DFT results

Calculations on CaW2O6 (space group C2/m) with r2SCAN+U yield a saturation magnetisation μ_0M_s of 0.20 T.
With DFT-r2SCAN, we obtain for triclinic Y₁₁Gd₅O₂₄ (space group No. 1) a saturation magnetisation μ_0M_s of 0.13 T.
With DFT-r2SCAN, we obtain for tetragonal In₂AgY₆ (space group No. 136) a saturation magnetisation μ_0M_s of 0.062 T.
With DFT-r2SCAN, we obtain for cubic RhYSr₂O₆ (space group No. 225) a saturation magnetisation μ_0M_s of 0.17 T and a Fermi-level spin polarization of -100 %.